{"compound": "MgCd2HgSeTe3", "space_group": "P1, #1", "method": "DFT-r2SCAN", "volume of the conventional unit cell [Å³]": 533.1, "number of formula units Z": 2}
{"compound": "Si3CO8", "space_group": "C2, #5", "method": "SevenNet-0 (machine-learned potential)", "unit cell volume (Z = 2) [Å³]": 349.1, "volume per atom [Å³]": 14.55}
{"compound": "In", "space_group": "Im-3m", "method": "DFT-PBEsol", "cell volume [Å³]": 51.74, "number of atoms in the cell": 2}
{"compound": "TaAu2", "space_group": "Cmmm", "method": "DFT-r2SCAN", "unit cell volume [Å³]": 211.3, "number of formula units Z": 4}
{"compound": "BiSb3Se2Te4", "space_group": "Cm", "method": "PBE+D3(BJ)", "unit cell volume [Å³]": 600.6, "number of atoms in the cell": 20}
{"compound": "TiMo3Te8", "space_group": "P-6m2", "method": "rev-vdW-DF2", "unit cell volume (12 atoms) [Å³]": 308.4, "volume per atom [Å³]": 25.70}
{"compound": "InRhO3 perovskite", "method": "DFT-r2SCAN", "cell volume V (Z = 4) [Å³]": 220.7}
{"compound": "Tl2ThTeO6", "space_group": "Fm-3m, #225", "method": "DFT-r2SCAN", "unit cell volume (40 atoms) [Å³]": 616.0, "volume per atom [Å³]": 15.40}